DFT results

formula  space group  functional  remark  result
alpha-copper arsenate  P2₁/c  r²SCAN+U  -  unit cell volume (26 atoms) 291.5 Å³
HfN₄Nb₂Ru  P3m1  DFT (LDA)  -  volume of the unit cell 85.23 Å³; number of formula units Z 1
Br₆MnRu  P3̄1m  r²SCAN+U  -  unit cell volume (8 atoms) 247.4 Å³; volume per atom 30.92 Å³
C18H32CuN2O16  P-1  r²SCAN+rVV10  -  cell volume V (69 atoms) 576.8 Å³
calcite-type VBO3  R-3c  DFT-r2SCAN  -  conventional cell volume (hexagonal axes) 269.7 Å³; number of formula units Z 6
1T-niobium ditelluride  P3̄m1  PBE+D3(BJ)  -  unit cell volume (3 atoms) 75.32 Å³
CoCu2In  P4/mmm  DFT-PBE  -  unit cell volume 54.84 Å³; number of atoms in the cell 4
CaCdO₂  R3̄m  DFT-r2SCAN  -  unit cell volume (hexagonal axes) 159.8 Å³; number of atoms in the cell 12
AcIPb  P3̄m1  vdW-DF-cx  -  unit cell volume (6 atoms) 244.0 Å³; volume per atom 40.67 Å³
aluminum tantalate (AlTaO₄)  Cmmm  MACE-MPA-0 (machine-learned potential)  -  conventional cell volume 127.4 Å³; number of formula units Z 2
Co  R-3m  BEEF-vdW  -  unit cell volume (hexagonal axes) 98.79 Å³; number of atoms in the cell 9
CdBe4SSe4  Imm2  r²SCAN+SOC  -  conventional cell volume (Z = 2) 372.1 Å³
Al₂NP  R3m  PET-OMat-S (machine-learned potential)  -  cell volume V (hexagonal axes) 182.6 Å³; number of formula units Z 3
Co3Ag3Cu  R3m  PET-OMat-S (machine-learned potential)  -  unit cell volume (hexagonal axes) 296.1 Å³; number of formula units Z 3
C₂HfSi  P6₃mc  DFT-PBE  -  volume of the conventional unit cell 106.5 Å³; number of formula units Z 2; volume per atom 13.32 Å³
C₂SiTa  R3m  SevenNet-0 (machine-learned potential)  -  unit-cell volume (hexagonal axes, 12 atoms) 146.4 Å³
MgO₆ReSr₂  Fm3̄m  SevenNet-l3i5 (machine-learned potential)  -  cell volume 507.9 Å³; number of formula units Z 4
BiGeTe₂Zr₂  P4̄m2  DFT (LDA)  -  conventional cell volume (Z = 1) 136.3 Å³
MgOS  R3m  vdW-DF  -  unit-cell volume (hexagonal axes) 141.6 Å³; number of atoms in the cell 9
MnSe₄Zn₃  I4̄2m  DFT-r2SCAN  -  unit cell volume 373.9 Å³; number of formula units Z 2
Li₂N₄SnW  Pmn2₁  DFT-r2SCAN  -  unit cell volume 204.5 Å³; number of atoms in the cell 16
CoCu₃NiPt  P4mm  EAM (force field)  doubtful: it relaxed to a cell whose proportions differ from the given one's by over 8%  conventional cell volume (6 atoms) 70.92 Å³; volume per atom 11.82 Å³
HfNi₄Pt  F4̄3m  DFT-r2SCAN  -  cell volume 299.9 Å³; number of atoms in the cell 24
Ag2GaBSe4  I-4  HSEsol  -  unit cell volume (Z = 2) 340.5 Å³
Bi₃O₇Sb  P1̄  HSE06+D3  -  volume of the conventional unit cell 317.7 Å³; number of formula units Z 2; volume per atom 14.44 Å³
CuPt  P4mm  DFT (LDA)  -  unit cell volume 77.71 Å³; number of atoms in the cell 6
HfZrFe4  P-6m2  PET-OMat-S (machine-learned potential)  -  conventional cell volume (12 atoms) 170.7 Å³; volume per atom 14.23 Å³
CsSnSbSe3  P21/m  r²SCAN+rVV10  -  volume of the conventional unit cell 405.7 Å³; number of atoms in the cell 12; volume per atom 33.81 Å³
GeO₁₂P₃Ta  R3c  DFT-r2SCAN  -  cell volume V (hexagonal axes, Z = 6) 1348 Å³
Cl₃FeRb  Imm2  DFT-PBE  -  unit cell volume (40 atoms) 1066 Å³
Na2La14Ge7Te8  R-3m  DFT-r2SCAN  -  unit-cell volume (hexagonal axes) 3048 Å³; number of atoms in the cell 93
CaHfPt₂Sn  I4̄m2  optB86b-vdW  -  volume of the unit cell 218.2 Å³; number of atoms in the cell 10